Task: estimate the PBE0 result for V_In–H_i in monoclinic GaInO4Zn [P2/m] (ordered alloy structure) (remark: the host may rearrange around v_In–H_i(+1)).
Answer: (1+/1-) CTL above the VBM 1.47 eV

Q: What does r2SCAN+U give for Ga2VMoO6 [C2/c]?
A: The rigidity modulus is 50.2 GPa, the Young's modulus E is 136 GPa, the Poisson's ratio σ is 0.35, the ρ is 5.14 g cm⁻³, the K is 144 GPa and the universal elastic anisotropy (AU) is 0.87.

Task: estimate the r2SCAN+U+rVV10 result for trigonal Cl2CoH2MgO2 [P3m1].
Answer: energy above the hull (EAH) 30 meV/atom and ρ 3.13 g cm⁻³

Q: What does DFT-r2SCAN give for chalcopyrite MgN2Si [I-42d]?
A: The calculated energy band gap is 4.0 eV.
In the lab, MgN2Si (Pna21) shows a band gap of 5.6 eV (X-ray emission and absorption).